{"formula": "MoTeSe/GeSe heterobilayer", "xc": "r²SCAN+rVV10 with HSE06 band edges", "remark": "this method failed a lab check: barrier for holes", "valence band lineup (bottom layer measured from the top layer) [eV]": 0.728}
{"formula": "TaN(112̄0) [P6̄2m]/ScNiBi(100) [F4̄3m] contact", "xc": "r²SCAN+rVV10 with HSE06 band edges", "remark": "this method failed a lab check: a barrier's change between two metals on one substrate", "Schottky barrier height for electrons [eV]": 0.37}
{"formula": "La3 Ni1 Pt1", "sg": "P2₁/m", "xc": "r2SCAN", "bulk resistivity times mean free path along the axis where the product is largest [×10⁻¹⁶ Ω m²]": 37.5, "spin polarization P of the electric current [%]": 7}
{"formula": "Hf3Au2In3", "sg": "P-62m", "xc": "r2SCAN", "remark": "metallic, and in good metals electrons carry most of the heat", "bulk modulus divided by modulus of rigidity": 2.42, "longitudinal elastic wave velocity (vl) [km/s]": 3.84, "vt [km/s]": 1.98, "average elastic wave velocity vm [km/s]": 2.22, "Debye temperature (ΘD) [K]": 240, "theoretical minimum κL [W/(m·K)]": 0.57}
{"formula": "Mn3 Pd6 Zn1", "sg": "P1̄", "xc": "r2SCAN", "Pd–Zn nearest-neighbor distance [Å]": 2.60, "Mn–Pd nearest-neighbor distance [Å]": 2.64, "shortest Pd–Pd distance [Å]": 2.70}
{"formula": "wurtz-stannite Ag₂CdGeS₄", "xc": "HSE06 + SOC", "intrinsic σ/τ at 900 K [×10¹⁸ per Ω m s]": 0.00010}
{"formula": "Br2 Mn1", "sg": "C2/m", "xc": "TPSSh", "max. atomic spin moment ms [μB]": 4.518, "measured": "Br2 Mn1 (trigonal, P-3m1): ordered moment = 5 μB (for Mn, 1.35 K)"}
{"formula": "Co2 Ni1 Si1", "sg": "I4̄m2", "xc": "r2SCAN", "wavelength of the reflectance dip [nm]": 720, "R_min at the reflectivity dip [%]": 57}
{"formula": "O5 S1 Sn2", "sg": "P4̄2₁c", "case": "Nd-for-Sn substitution, on the 8e position, fractional coordinates 0.01, 0.16, 0.13", "xc": "HSE06", "remark": "4f levels left out", "(+/3-) thermodynamic transition level above the valence band edge [eV]": 3.43, "(+/3-) thermodynamic transition level below the conduction band edge [eV]": 1.16}
{"formula": "monoclinic HfO₂", "case": "complex of a N-for-O substitution and a Sc-for-Hf substitution", "xc": "HSE06", "remark": "N_O–Sc_Hf(+4) has rearranged away from the named sites", "E_bind for N_O⁴⁺ + Sc_Hf⁰ → (N_O–Sc_Hf)⁴⁺ (isolated defects minus complex) [eV]": 1.85}
{"formula": "As4 Fe1 La2 Ni3", "sg": "P4̄m2", "xc": "r2SCAN", "maximum integrated spin magnetization within an atomic sphere [μB]": 2.69}
{"formula": "Cl6 K2 Li1 Ni1", "sg": "R3̄m", "xc": "r²SCAN+U", "magnetic moment [μB per atom]": 0.10}
{"formula": "C2 Ga1 K1 O6", "sg": "R3̄", "xc": "r2SCAN", "m*_DOS (electrons) [m_0]": 1.2, "effective density of states at the conduction band edge at 300 K [cm^-3]": 3.3e+19, "splitting between the lowest and second-lowest conduction bands [eV]": 1.16, "hole effective mass [m_0]": 7.1, "hole density-of-states effective mass [m_0]": 19, "Nv at 300 K [cm^-3]": 2e+21}
{"formula": "O8 Sr6 Ta1", "sg": "Fm3̄m", "xc": "r2SCAN", "elastic bulk modulus [GPa]": 88}
{"formula": "Ga3 Sc4 Zn1", "sg": "R3̄m", "xc": "r2SCAN", "average volume per atom [Å3/atom]": 18.6}
{"formula": "Ca2ZrTiSi2O10", "sg": "P-1", "case": "N on O's site, site 2i at 0.39 0.24 0.57", "xc": "r²SCAN with HSE06 band edges", "zero-phonon line for electron capture in charge state 0 [eV]": 2.96, "reorganization energy for electron capture by the q = 0 defect [eV]": 1.55, "avg. phonon energy (e⁻ capture at q = 0) [meV]": 64, "lower-bound estimate of the Huang–Rhys parameter S for electron trapping in charge state 0": 24.4, "classical NMP barrier (e⁻ capture, initial charge state 0) [eV]": 0.32, "peak emission energy Eem for electron capture at charge 0 (if radiative) [eV]": 1.41}
{"formula": "a-In₂₂.₆Si₁₀.₄Sn₄.₁O₆₂.₉", "xc": "r²SCAN+rVV10", "remark": "a learned potential made the glass", "specific heat capacity in the harmonic approximation at 500 K [J/(g K)]": 0.495, "specific heat capacity in the harmonic approximation at 600 K [J/(g K)]": 0.515}
{"formula": "As1 Ge1 Se1", "sg": "C2/m", "case": "electron transport", "xc": "HSE06 + SOC", "Seebeck coefficient (1e+18 cm⁻³ doping, 600 K) [μV/K]": -631, "Seebeck coefficient (1e+19 cm⁻³ doping, 600 K) [μV/K]": -434, "Seebeck coefficient (1e+20 cm⁻³ doping, 600 K) [μV/K]": -243, "Seebeck coefficient (1e+21 cm⁻³ doping, 600 K) [μV/K]": -82}
{"formula": "Al2 Mo1 Pt3", "sg": "P4/mmm", "case": "at the lattice parameters of MoRu₃Al₂", "xc": "HSE12s", "average DOS within approximately ±0.2 eV of the Fermi level [states/eV per atom]": 0.349, "spin polarisation near the Fermi level [%]": -9.32, "max. atomic spin moment ms [μB]": 0.750}
{"formula": "TiZrSnC", "sg": "P63mc", "xc": "SOGGA", "average DOS within approximately ±0.2 eV of the Fermi level [states/eV per atom]": 0.435}
{"formula": "Ca2 Pd1", "sg": "I4/mcm", "xc": "r2SCAN", "average Bader volume of Ca [Å3]": 18.6, "average Bader volume of Pd [Å3]": 41.9}
{"formula": "Li3 Sc3 Te8 Ti1", "sg": "R3̄m", "xc": "r²SCAN+rVV10", "electric field gradient Vzz at Li [×10²¹ V/m²]": 0.013, "asymmetry parameter of the electric field gradient at Li": 0.73, "magnitude of the Li quadrupole coupling constant [MHz]": 0.012, "maximum lithium nuclear quadrupole resonance (NQR) frequency [MHz]": 0.007, "electric field gradient Vzz at Sc [×10²¹ V/m²]": -0.72, "asymmetry parameter of the electric field gradient at Sc": 0.19}
{"formula": "Ba1 Ge2 O7 Zr1", "sg": "C2", "xc": "r2SCAN", "vibrational Helmholtz free energy at 50 K [meV/atom]": 68, "vibrational Helmholtz free energy at 100 K [meV/atom]": 66, "vibrational Helmholtz free energy at 200 K [meV/atom]": 56, "vibrational Helmholtz free energy at 298 K [meV/atom]": 39, "vibrational Helmholtz free energy at 600 K [meV/atom]": -51, "vibrational Helmholtz free energy at 1000 K [meV/atom]": -224}
{"formula": "Ga2 Mg3 N8 Si3", "sg": "P4̄", "case": "Sn-for-Ga substitution (site 1 of 2), sublattice concentration 1/4", "xc": "N12", "remark": "doubtful: it includes the strain energy of another functional's geometry", "substitution energy [eV]": 3.23}
{"formula": "Al1 Er1 Mn1", "sg": "Imma", "xc": "r2SCAN", "remark": "4f moments left out", "magnetic moment [μB per atom]": 0.00}
{"formula": "Ru4Si3", "sg": "Pnma", "xc": "r2SCAN", "elastic constant C11 [GPa]": 332, "elastic constant C12 [GPa]": 228, "elastic constant C13 [GPa]": 160, "elastic constant C22 [GPa]": 463, "elastic constant C23 [GPa]": 224, "elastic constant C33 [GPa]": 335}
{"formula": "C14 YOs2", "sg": "P63/mmc", "xc": "vdW-DF2", "magnetic moment [μB per atom]": 0.00}
{"formula": "Ag1 Au4 Ni1", "sg": "P4/mmm", "xc": "r2SCAN", "Ni–Au nearest-neighbor distance [Å]": 2.65, "shortest Ag–Ag distance [Å]": 2.88, "shortest Au–Au distance [Å]": 2.88}
{"formula": "Sb2 Te1 Y4", "sg": "I4̄2d", "xc": "r²SCAN+rVV10", "magnetic moment [μB per atom]": 0.21}
{"formula": "HfO₂(101) [P4₂/nmc] with a NbSi₂(101̄0) [P6₂22] overlayer", "xc": "r²SCAN+rVV10", "remark": "this method failed a lab check: work of separation", "ideal work of separation [J/m^2]": 1.61}
{"formula": "Pd(100) [Fm3̄m] with a La₂O₃(0001) [P3̄m1] overlayer", "xc": "r²SCAN+rVV10", "remark": "an idealized interface; this method failed its lab check", "relaxed-ion inverse interface capacitance [m²/F]": -0.2, "added EOT (electronic + ionic response) [Å]": -0.1}
{"formula": "Fm-3m PbSe(100) on P63mc AlN(10-10)", "xc": "r²SCAN+rVV10", "ideal work of separation [J/m^2]": 0.891, "minimum distance across the interface d_min [Å]": 2.43, "interface dipole potential [eV]": -0.199}